Calculated properties

We ran r²SCAN+D3(BJ) on InBiSe (P21/m) and found that its mean atomic volume is 33.2 A^3/atom.